DFT results

At the r2SCAN meta-GGA level, tetragonal Ra2LaCu2TaO8 in No. 123 shows a formation energy of -2.6 eV/atom.
At the r2SCAN meta-GGA level, Hf2RhGa3 in P63/mmc shows a formation energy of -0.7 eV/atom.
At the r2SCAN meta-GGA level, rhombohedral LaMg2Au4Zn in No. 166 shows a formation energy of -0.6 eV/atom.
At the HSE06 hybrid DFT level, tetragonal Ru2AlSi in No. 123 (remark: doubtful: it includes the strain energy of another functional's geometry) shows a formation energy of -0.9 eV/atom.
At the r²SCAN+rVV10 level, monoclinic Sb3AsSe6 in No. 11 shows a formation energy of -0.2 eV/atom.
According to r²SCAN+rVV10, Rb2MgZnBi2 in Ibam has a formation energy of -0.5 eV/atom.
According to r²SCAN+rVV10, monoclinic NbMoS4 in No. 6 has a formation energy of -1.1 eV/atom.
According to MS-PBEl, monoclinic WOI3 in No. 12 (remark: doubtful: it includes the strain energy of another functional's geometry) has a formation energy of -0.5 eV/atom.
According to r²SCAN+rVV10, a random alloy of CdSe0.75Te0.25 in P63mc has a formation energy of -0.7 eV/atom.
At the r²SCAN+rVV10 level, Pd4Pt2Au3Bi in I4/mmm shows a formation energy of -0.1 eV/atom.
According to r²SCAN+rVV10, triclinic CaBr4 in No. 2 has a formation energy of -1.4 eV/atom.
According to PET-OMAD-S (machine-learned potential), cubic InGa in No. 227 has a formation energy of 0.1 eV/atom.